{"compound": "LaTi₂O₅", "space_group": "Pmmn, No. 59", "method": "r²SCAN+U", "formation energy [eV/atom]": -3.43}
{"compound": "Zr₃Ga", "space_group": "I4/mmm, No. 139", "method": "DFT (r2SCAN)", "permittivity at 633 nm (ε1)": 0.68, "permittivity at 633 nm (ε2)": 22}
{"compound": "Au₈Al₂Si", "space_group": "Immm, No. 71", "method": "hybrid DFT (HSE06)", "calculated band gap [eV]": 0.00}
{"compound": "rock-salt potassium bromide", "method": "r²SCAN+rVV10", "electron density of states mass [m_e]": 0.38, "effective density of conduction states at 300 K [per cm³]": 5.9e+18, "distance to the next conduction band [eV]": 2.94, "hole mass [m_e]": 3.0, "hole density of states mass [m_e]": 5.5, "effective density of valence states at 300 K [per cm³]": 3.2e+20}